Calculated properties

USb [Fm-3m] by PET-OMat-S (machine-learned potential) -> unit cell volume (8 atoms) 240.4 Å³
rhombohedral Mg2Zn5S5Se2 [R3m] by DFT-PBEsol -> unit cell volume (hexagonal axes, 42 atoms) 884.4 Å³